[GGA-PBEsol] Nb4Ta3W in Pmmm: unit cell volume (8 atoms) = 138.3 Å³, volume per atom = 17.28 Å³
[r2SCAN+U] La8Mo7O24 in P-1: unit cell volume = 532.4 Å³, number of formula units Z = 1, volume per atom = 13.65 Å³